DFT results

[r²SCAN] BaYSi₄N₇ in P6₃mc: maximum longitudinal piezoelectric stress coefficient = 0.17 C/m², largest longitudinal piezoelectric charge coefficient = 0.8 pC/N, max. shear d coefficient = 1.4 pC/N, magnitude of the hydrostatic piezoelectric coefficient d_h = 0.5 pC/N, maximum g_33 over all directions = 7.6 mV m/N, maximum thickness-mode electromechanical coupling coefficient k_t² = 0.1 %
[r2SCAN+U] Ca2CoHfO6 in P21/c (remark: without LO-TO splitting): top zone-centre optical mode = 775 cm^-1
[r2SCAN+rVV10] Ti₃AlN(111) (Pm3̄m) on a HfS₂(0001) (P3̄m1) substrate (remark: this method failed a lab check: work of separation): separation work = 1.94 J/m2
[r²SCAN] NaTeO₂Cl in P2₁/m: main component V_zz of the EFG tensor at Na = 0.69 ×10²¹ V/m², asymmetry parameter η of the Na EFG tensor = 0.40, magnitude of the Na quadrupole coupling constant = 1.75 MHz, max. NQR freq. (Na) = 0.896 MHz, main component V_zz of the EFG tensor at Te = -63.9 ×10²¹ V/m², asymmetry parameter η of the Te EFG tensor = 0.34
[r²SCAN] NpSi₂ (neptunium disilicide) in I4₁/amd, Mössbauer hyperfine parameters of 237Np: isomer shift (IS) at the Np site relative to NpAl₂ = 16 mm/s
[r2SCAN+rVV10] Ca2InBi4 in I4/mmm: unscreened plasma frequency = 6.24 eV, rms Fermi velocity ⟨v_F²⟩^(1/2) = 10.8 ×10⁵ m/s, ρ_0 × λ = 14.6 ×10⁻¹⁶ Ω m², minimum plasma frequency = 3.72 eV, largest principal plasma frequency = 7.18 eV, resistivity–mean free path product along the best axis = 11.7 ×10⁻¹⁶ Ω m²
[HSE] ordered Cu₃Ta₀.₅Nb₀.₅Se₄ in F4̄3m: calculated E_g^SOC = 2.26 eV
[r2SCAN+SOC] beta-SrSi2 in I41/amd, holes (remark: The undoped crystal's own electrons and holes change the coefficient by 10 μV/K or more up to 10²¹ per cm³ at 300 K, up to 10²¹ at 600 K and up to 10²¹ at 900 K, and the second set's often at heavier doping and lower temperature too. Those values, of which some even have their sign reversed, hang on the overlap, and on giving electrons and holes the same relaxation time. r2SCAN can close a real gap. HSE06 gives these bands no gap): Seebeck coefficient α for a doping density of 1e+18/cm³ at 600 K = -2 μV K⁻¹, Seebeck coefficient α for a doping density of 1e+19/cm³ at 600 K = -2 μV K⁻¹, Seebeck coefficient α for a doping density of 1e+20/cm³ at 600 K = -2 μV K⁻¹, Seebeck coefficient α for a doping density of 1e+21/cm³ at 600 K = 0 μV K⁻¹